[r2SCAN+rVV10] glassy IZO (Zn:In = 62:38) (remark: a learned potential made the glass): harmonic specific heat at 500 K = 0.486 J g⁻¹ K⁻¹, harmonic specific heat at 600 K = 0.498 J g⁻¹ K⁻¹